Within r2SCAN, GaB₃N₄ (Pm, #6) is found to have an avg. NN distance at the Ga site (4 neighbors) of 1.906 angstrom.